Computed values

Compound & Symmetry & Functional & Result \\
\hline
K$_{2}$ClI & P4/mmm & PBE & volume of the unit cell 160.7 Å³; number of formula units Z 1 \\
TiNi$_{2}$In & Fm-3m & r2SCAN & unit cell volume (16 atoms) 223.3 Å³ \\